## α-hafnium nitride iodide
r2SCAN+D4 results
net moment: 0.00 μB/formula unit